Simulation summary

Q: What does r²SCAN+U+rVV10 give for SrCeV2O8 (I-4m2)?
A: The magnetic moment is 0.00 μB per formula unit.